Simulation summary

* V2InC (space group P6_3/mmc): DFT-r2SCAN electrons per atom (filled shells, C 2p) 3.3, band centre from the Fermi level (filled shells, C 2p) -4.60 eV
* MgO (space group P6_3/mmc): DFT-r2SCAN electrons per atom (filled shells, O 2p) 5.5, band centre from the valence band top (filled shells, O 2p) -1.88 eV
* YScPt6 (space group P4/mmm): DFT-r2SCAN electrons per atom (filled shells, Y 4d) 2.2, band centre from the Fermi level (filled shells, Y 4d) -3.37 eV, electrons per atom (filled shells, Sc 3d) 1.8, band centre from the Fermi level (filled shells, Sc 3d) -3.10 eV, electrons per atom (filled shells, Pt 5d) 9.0, band centre from the Fermi level (filled shells, Pt 5d) -3.19 eV
* BaCa2BiAs (space group P4mm): r²SCAN+rVV10 electrons per atom (filled shells, Ba 5p) 6.0, band centre from the valence band top (filled shells, Ba 5p) -13.34 eV, electrons per atom (filled shells, Bi 6s) 1.8, band centre from the valence band top (filled shells, Bi 6s) -9.16 eV, electrons per atom (filled shells, Bi 6p) 4.9, band centre from the valence band top (filled shells, Bi 6p) -0.56 eV